Computed values

At the r²SCAN level, the Al(I) alloy at 550 K shows a GB segregation free energy of -1.79 eV, a segregation energy at the most favorable site of -2.25 eV and an excess volume per solute atom of 18.7 Å3.